Calculated properties

Task: estimate the r2SCAN+rVV10 with HSE06 band edges result for a Fe-for-Cd substitution (Fe_Cd) in CdHgTe₂ (P-4m2).
Answer: unpaired electrons (charge +1) 5 and unpaired electrons (charge 0) 4

Task: estimate the r2SCAN result for GaPtRhZn (Pmmm).
Answer: mean Bader charge (Rh) -0.47 e, mean Bader charge (Pt) -0.88 e, mean Bader charge (Zn) 0.61 e and mean Bader charge (Ga) 0.74 e

Task: estimate the r2SCAN result for Mo₄V₄W₃ (C2/m).
Answer: interband ε2 (3 eV) 21 and interband ε2 (5 eV) 19

Task: estimate the r2SCAN result for Al₂SnTe (I-42d) (in the unit cell of Al₂SnSe).
Answer: bulk modulus 77 GPa